Computed values

C7H18Br2N4OPdS (space group P-1); r2SCAN+rVV10; N 2p orbital occupancy per atom: 3.3; band center ε_2p − E_VBM of occupied N states: -5.81 eV; H 1s orbital occupancy per atom: 0.6; band center ε_1s − E_VBM of occupied H states: -5.76 eV; Pd 4d orbital occupancy per atom: 8.8; band center ε_4d − E_VBM of occupied Pd states: -2.02 eV
NiSnTeO6 (space group P-31c); r2SCAN+U; Ni 3d orbital occupancy per atom: 8.2; band center ε_3d − E_VBM of occupied Ni states: -2.25 eV; Sn 5s orbital occupancy per atom: 0.6; band center ε_5s − E_VBM of occupied Sn states: -7.34 eV; Sn 5p orbital occupancy per atom: 0.9; band center ε_5p − E_VBM of occupied Sn states: -4.96 eV